Compound & Functional & Remark & S$_{vib}$ at T = 300 K [k_B per atom] & Vibrational zero-point energy [meV per atom] \\
\hline
a-Ta$_{2}$O$_{5}$-Bi$_{2}$O$_{3}$ (43 mol% Bi$_{2}$O$_{3}$, balance Ta$_{2}$O$_{5}$) & r2SCAN+rVV10 & a learned potential made the glass & 2.86 & 63.3 \\